cubic Zr₆AlSnC₂ (Fm3̄m), on the lattice of Ti6AlSnC2 by r2SCAN+rVV10 -> electronic DOS in a window of about ±0.2 eV centered on the Fermi energy 0.347 states/eV per atom
Ti4GaSnN2 (P-6m2), on the lattice of Zr4GaSnN2 by WC -> electronic DOS in a window of about ±0.2 eV centered on the Fermi energy 0.721 states/eV per atom
Pt2Al3 (P63/mmc) by WC -> electronic DOS in a window of about ±0.2 eV centered on the Fermi energy 0.415 states/eV per atom
tetragonal BaZnSnSi₂ (I4̄m2), on the lattice of BaZnAlSi2 by HSE06 hybrid DFT -> electronic DOS in a window of about ±0.2 eV centered on the Fermi energy 0.440 states/eV per atom
hexagonal YPtSn (P6̄2m), (101̄0) surface, 6.4 Å film by r2SCAN+SOC (remark: doubtful) -> electronic DOS in a window of about ±0.2 eV centered on the Fermi energy 0.604 states/eV per atom
AgCuC2 (C2/m) by SOGGA -> electronic DOS in a window of about ±0.2 eV centered on the Fermi energy 0.342 states/eV per atom, average band velocity magnitude at E_F 6.399 10⁵ m/s, direction-averaged Drude plasma frequency 6.084 eV, ρ_0λ averaged over transport directions 9.255 10⁻¹⁶ Ω m²
tetragonal AuCu₃Hg₄ (P4/mmm), on the lattice of AuCu3Zn4 by WC -> electronic DOS in a window of about ±0.2 eV centered on the Fermi energy 0.219 states/eV per atom
Hf₂CS MAX phase, -1% biaxial strain in the (0001) plane by BEEF-vdW -> electronic DOS in a window of about ±0.2 eV centered on the Fermi energy 0.177 states/eV per atom, E_strained − E_unstrained 3.191 meV per atom, mean in-plane normal stress in the tension-positive convention -3.425 GPa
hexagonal Mg₂CoSn (P6₃/mmc), -0.5% biaxial strain in the (0001) plane by DFT-LDA -> electronic DOS in a window of about ±0.2 eV centered on the Fermi energy 0.540 states/eV per atom
tetragonal Zr₂N (I4₁/amd), (001) surface, 11.9 Å film by r2SCAN+SOC -> electronic DOS in a window of about ±0.2 eV centered on the Fermi energy 0.479 states/eV per atom
TaVMo, (100) film, about 8 Å thick (on the ordered crystal's own axes) by r2SCAN meta-GGA -> electronic DOS in a window of about ±0.2 eV centered on the Fermi energy 0.822 states/eV per atom
cubic NbW (Pm3̄m) by DFT (PBEsol) -> electronic DOS in a window of about ±0.2 eV centered on the Fermi energy 0.592 states/eV per atom, average band velocity magnitude at E_F 8.177 10⁵ m/s, direction-averaged Drude plasma frequency 8.363 eV, ρ_0λ averaged over transport directions 6.645 10⁻¹⁶ Ω m², ΔE relative to Cmmm 8.50 meV per atom